{"formula": "trigonal BeCl₂", "sg": "P3̄m1, trigonal", "case": "two-dimensional (2D) nanosheet, layer count 2", "xc": "PET-OMat-S+D3(BJ) (machine-learned potential)", "cleavage energy Ecl [J m-2]": 0.23}
{"formula": "monoclinic ordered In₀.₇₅Ga₀.₂₅Se", "sg": "Pm, monoclinic", "case": "two-dimensional (2D) nanosheet, layer count 2", "xc": "optB88-vdW", "cleavage energy Ecl [J m-2]": 0.33}
{"formula": "3R-MoSSe", "case": "two-dimensional (2D) nanosheet, layer count 2", "xc": "MACE-MPA-0+D3(BJ) (machine-learned potential)", "cleavage energy Ecl [J m-2]": 0.58}
{"formula": "P-AuBr", "case": "two-dimensional (2D) nanosheet, layer count 3", "xc": "PBE+D3(BJ)", "cleavage energy Ecl [J m-2]": 0.31}
{"formula": "ScSbSTe2", "sg": "R3m", "case": "sheet, 2 layers", "xc": "LDA (VWN)", "remark": "doubtful: it includes the strain energy of another functional's geometry", "cleavage energy Ecl [J m-2]": 0.65}
{"formula": "orthorhombic CrI₂", "sg": "Cmc2₁, orthorhombic", "case": "two-dimensional (2D) nanosheet, layer count 4", "xc": "PBE+D3(BJ)", "cleavage energy Ecl [J m-2]": 0.29}
{"formula": "monoclinic Bi₂InSb₃Te₉", "sg": "Cm, monoclinic", "case": "two-dimensional (2D) nanosheet, 1-layer slab", "xc": "PBE+D3(BJ)", "cleavage energy Ecl [J m-2]": 0.46}
{"formula": "BiSbSe2Te", "sg": "R3m", "case": "sheet, 2 layers", "xc": "PBE+D3(BJ)", "cleavage energy Ecl [J m-2]": 0.48}
{"formula": "trigonal Ge₂Sb₂Se₅", "sg": "P3̄m1, trigonal", "case": "two-dimensional (2D) nanosheet, 1-layer slab", "xc": "DFT-LDA", "cleavage energy Ecl [J m-2]": 0.27}
{"formula": "2H-GaS", "case": "two-dimensional (2D) nanosheet, 1-layer slab", "xc": "DFT-LDA", "cleavage energy Ecl [J m-2]": 0.17}
{"formula": "Bi2Te3", "sg": "R-3m", "case": "sheet, 1 layer", "xc": "r2SCAN+D3(BJ)", "remark": "doubtful: it includes the strain energy of another functional's geometry", "cleavage energy Ecl [J m-2]": 0.28}
{"formula": "rhombohedral BiSbS₃", "sg": "R3m, rhombohedral", "case": "two-dimensional (2D) nanosheet, layer count 3", "xc": "PBE+D3(BJ)", "cleavage energy Ecl [J m-2]": 0.35}
{"formula": "tetragonal ZnSn₃O₄", "sg": "I4mm, tetragonal", "case": "two-dimensional (2D) nanosheet, layer count 2", "xc": "r2SCAN+D3(BJ)", "cleavage energy Ecl [J m-2]": 0.47}
{"formula": "orthorhombic ordered In₀.₅Ga₀.₅Se", "sg": "Pmn2₁, orthorhombic", "case": "two-dimensional (2D) nanosheet, 1-layer slab", "xc": "PBE+D3(BJ)", "cleavage energy Ecl [J m-2]": 0.30}
{"formula": "monoclinic In₆Se₅S", "sg": "Cm, monoclinic", "case": "two-dimensional (2D) nanosheet, layer count 2", "xc": "MACE-MPA-0+D3(BJ) (machine-learned potential)", "cleavage energy Ecl [J m-2]": 0.28}
{"formula": "trigonal ZrSSe", "sg": "P3̄m1, trigonal", "case": "two-dimensional (2D) nanosheet, 1-layer slab", "xc": "PBE+D3(BJ)", "cleavage energy Ecl [J m-2]": 0.44}
{"formula": "In2ClBr", "sg": "Amm2", "case": "sheet, 2 layers", "xc": "rev-vdW-DF2", "cleavage energy Ecl [J m-2]": 0.31}
{"formula": "AlPN2", "sg": "C2/m", "case": "sheet, 2 layers", "xc": "rev-vdW-DF2", "cleavage energy Ecl [J m-2]": 0.28}
{"formula": "2H-SnS2", "sg": "P-3m1", "case": "sheet, 1 layer", "xc": "PBE+D3(BJ)", "cleavage energy Ecl [J m-2]": 0.32}
{"formula": "rhombohedral ordered GaTe₀.₅Se₀.₅", "sg": "R3m, rhombohedral", "case": "two-dimensional (2D) nanosheet, 1-layer slab", "xc": "PBE+D3(BJ)", "cleavage energy Ecl [J m-2]": 0.32}
{"formula": "monoclinic TiSnS₄", "sg": "P2/m, monoclinic", "case": "two-dimensional (2D) nanosheet, 1-layer slab", "xc": "r2SCAN+rVV10", "cleavage energy Ecl [J m-2]": 0.28}
{"formula": "rhombohedral Sb₂Te₃", "sg": "R3̄m, rhombohedral", "case": "two-dimensional (2D) nanosheet, 1-layer slab", "xc": "optB88-vdW", "cleavage energy Ecl [J m-2]": 0.40}
{"formula": "monoclinic HfTaS₂Te₂", "sg": "P2/m, monoclinic", "case": "two-dimensional (2D) nanosheet, layer count 2", "xc": "r2SCAN+D3(BJ)", "cleavage energy Ecl [J m-2]": 0.42}
{"formula": "orthorhombic SnO", "sg": "Pmn2₁, orthorhombic", "case": "two-dimensional (2D) nanosheet, layer count 3", "xc": "PBE+D3", "cleavage energy Ecl [J m-2]": 0.39}
{"formula": "In2TeSe", "sg": "Cm", "case": "sheet, 1 layer", "xc": "r2SCAN+D3(BJ)", "cleavage energy Ecl [J m-2]": 0.24}
{"formula": "hexagonal As₂Si₃O₉", "sg": "P6₃/m, hexagonal", "case": "two-dimensional (2D) nanosheet, 1-layer slab", "xc": "PBE+D3(BJ)", "cleavage energy Ecl [J m-2]": 0.44}
{"formula": "InGaSeTe", "sg": "P3m1", "case": "sheet, 2 layers", "xc": "DFT-LDA", "cleavage energy Ecl [J m-2]": 0.16}
{"formula": "monoclinic ordered Hf₀.₈Ti₀.₂Se₂", "sg": "C2/m, monoclinic", "case": "two-dimensional (2D) nanosheet, 1-layer slab", "xc": "PBE+D3(BJ)", "cleavage energy Ecl [J m-2]": 0.45}
{"formula": "trigonal WSSe", "sg": "P3̄m1, trigonal", "case": "two-dimensional (2D) nanosheet, layer count 2", "xc": "PET-OMat-S+D3(BJ) (machine-learned potential)", "cleavage energy Ecl [J m-2]": 0.59}
{"formula": "PbSnO2", "sg": "P4mm", "case": "sheet, 2 layers", "xc": "DFT-LDA", "cleavage energy Ecl [J m-2]": 0.60}
{"formula": "Mo3WS4Se4", "sg": "R3m", "case": "sheet, 1 layer", "xc": "r2SCAN+D3(BJ)", "cleavage energy Ecl [J m-2]": 0.46}
{"formula": "trigonal HfSeTe", "sg": "P3m1, trigonal", "case": "two-dimensional (2D) nanosheet, layer count 3", "xc": "PBE+D3(BJ)", "cleavage energy Ecl [J m-2]": 0.48}